Sb2O2(SO4) [C2/c]; r2SCAN+D4; unit cell volume (Z = 4): 547.9 Å³
Mg3N2 [C2/m]; r2SCAN; unit cell volume (20 atoms): 247.4 Å³; volume per atom: 12.37 Å³
MgPd6Ag2 [P42/mnm]; r2SCAN; volume of the unit cell (Z = 2): 279.0 Å³
cobalt aluminide [#198]; PET-OMat-S (machine-learned potential); cell volume: 96.98 Å³; number of atoms in the cell: 8
B₂GaN₂P [#156]; PET-OMAD-S (machine-learned potential); volume of the conventional unit cell: 115.9 Å³; number of formula units Z: 2; volume per atom: 9.656 Å³
IST [#71]; r2SCAN+rVV10; cell volume (12 atoms): 346.1 Å³
Ti2VSi3 [Amm2]; PBEsol; conventional cell volume: 163.7 Å³; number of atoms in the cell: 12; volume per atom: 13.64 Å³
Au₂Br₃Cs₆I [#5]; PET-OMat-S (machine-learned potential); unit-cell volume: 1261 Å³; number of atoms in the cell: 24
Na3N [Pm-3m]; HSE06; unit cell volume (Z = 1): 103.8 Å³
PtTa [#129]; PET-OMAD-S (machine-learned potential); unit-cell volume: 65.65 Å³; number of formula units Z: 2
Hf₂MnRe [#225]; PBEsol; cell volume V (16 atoms): 261.6 Å³
Cu₂F [#166]; optB86b-vdW; volume of the unit cell (hexagonal axes, Z = 3): 97.92 Å³